Computed values

[r2SCAN with HSE06 band edges] BeSnAsP (I212121), C on P's site: trap level Et − Ev (-/0) = 0.03 eV, trap depth Ec − Et (-/0) = 1.35 eV
[r²SCAN] scheelite-type PbWO4 (I41/a): minimum W–O interatomic distance = 1.79 angstrom, minimum Pb–O interatomic distance = 2.61 angstrom
[r2SCAN shifted to the HSE06 gap] Rb3AgF6 (P21/c): static refractive index n(0) = 1.57, high-frequency dielectric constant ε∞ = 2.47, n at 589 nm = 1.61, long-wavelength birefringence = 0.008, birefringence Δn at 589 nm = 0.010, reciprocal dispersive power = 14
[r²SCAN] La2Ni4SbAs3 (P-4m2): formation energy per atom = -0.8 eV/atom
[r²SCAN] Sc4O3N (Pm-3m): σ_abs/V for a small spherical nanoparticle in water at λ = 400–700 nm = 82 μm²/μm³, σ_abs/V for a small spherical nanoparticle in water at λ = 700–1350 nm = 1.6 μm²/μm³
[r²SCAN] BaSrInSbO6 (F-43m), 121Sb Mössbauer spectrum: antimony isomer shift referenced to InSb = 8.63 mm/s, Sb Mössbauer quadrupole coupling constant e²qQ = 0.00 mm/s
[r2SCAN with HSE06's shift] melt-quenched amorphous GeSiTeSe (atomic ratio Ge:Si:Te:Se = 13:14:61:12) (remark: a learned potential made the glass): refractive index n at λ = 1550 nm = 3.645
[r2SCAN+rVV10] Tl4CeS4 (thallium cerium sulfide) (C2/m): mean atomic volume = 28 Å³ per atom
[r2SCAN+rVV10 with HSE06 band edges] P6/mmm LaGa2(10-12) on Pnnm RuAs2(101) (remark: this method failed a lab check: a barrier's change between two metals on one substrate): electron injection barrier = 0.24 eV, hole injection barrier = 0.75 eV
[HISS] ScTe (scandium monotelluride) (P63/mmc), (10-10)-plane biaxial strain: +0.75%: theoretical energy gap = 0.0 eV
[r2SCAN+U] SrFe5OsO11 (strontium iron osmium oxide) (P-3m1): maximum magnetic moment on an individual atom = 3.94 Bohr magnetons, saturation magnetisation μ_0M_s = 0.41 T
[r2SCAN+rVV10] NbPCl10 (P-1): minimum P–Cl interatomic distance = 1.94 angstrom, minimum Nb–Cl interatomic distance = 2.35 angstrom
[r2SCAN shifted to the HSE06 gap] Bi2CuSbO6 (P21/c): direct optical absorption onset E_onset at 1 μm⁻¹ = 2.99 eV, theoretical blueshift of the absorption onset from the bandgap = 0.11 eV, direct optical absorption onset E_onset at 10 μm⁻¹ = 3.26 eV, coefficient of direct absorption for 589 nm light = 0.00 per μm, ideal solar cell efficiency for a 0.5 μm thick absorber with direct absorption only = 4.5 %
[r2SCAN+rVV10] ScSiTe3 (P-31m), temp. 600 K: median speed of heat-carrying phonons along the lowest-κ direction = 1.1 km/s, median relaxation time τ of the heat carriers in the most thermally resistive direction = 21 ps
[r²SCAN] intermetallic La2Au3Zn4Al (P-4m2): shear modulus of elasticity = 22.1 GPa, Young's modulus = 61.4 GPa, Poisson's ratio = 0.39, crystal density = 9.40 g/cm^3, bulk modulus under hydrostatic loading = 91.0 GPa, A^U = 1.0
[r2SCAN+U] Bi2FeSbO8 (Cmmm): N(EF) with SOC = 0.22 per eV per atom
[r²SCAN] BaPdPtGe2 (barium palladium platinum germanide) (I-4m2): Pd quadrupolar coupling magnitude = 66.1 MHz, frequency of the uppermost Pd NQR line = 19.8 MHz, Ge-site Vzz = 6.66 ×10²¹ V/m², η of the EFG at Ge = 0.23, Ge quadrupolar coupling magnitude = 31.6 MHz, frequency of the uppermost Ge NQR line = 5.24 MHz
[optPBE-vdW] Be2SnPbBi4 (I-4): density of states within about 0.2 eV of the Fermi energy = 0.162 states/eV per atom
[a dielectric-dependent hybrid with spin–orbit coupling] β-AlInxGa1−xO3 (x = 0.25)/β-Al0.25In0.25Ga1.5O3 heterojunction (substrate: β-Ga2O3(010)) (remark: this method failed a lab check: barrier for holes): valence band lineup (first layer measured from the second layer) = -0.095 eV
[r2SCAN+rVV10] KGaI4 (potassium gallium iodide) (P21/c) (remark: without LO-TO splitting): ω_max(Γ) = 230 1/cm
[r²SCAN] Bi3AlSb2O11 (Pc), 121Sb Mössbauer effect: average isomer shift relative to InSb = 8.07 mm/s
[r²SCAN] UNi2Sn (Fm-3m): U 6d PDOS per atom integrated over occupied states = 3.3, band center ε_6d − EF of occupied U states = -3.07 eV, U 5f PDOS per atom integrated over occupied states = 2.9, band center ε_5f − EF of occupied U states = -0.87 eV, Ni 3d PDOS per atom integrated over occupied states = 8.8, band center ε_3d − EF of occupied Ni states = -1.89 eV
[r²SCAN] Ti2Ag5B2 (P-3m1): crystal density = 8.30 g/cm^3, formation energy ΔEcp relative to the most competing phases = 53 meV atom⁻¹, cohesion energy = 4.36 eV/atom, total DOS at the Fermi energy = 0.36 per eV per atom
[HSE] Zn0.867Sn0.133O (P63mc), random alloy (remark: The cell didn't keep the structure that is given, since its atoms moved up to 1.2 Å from their sites, so its values are those of a distorted form): theoretical electronic band gap Eg with SOC included = 1.57 eV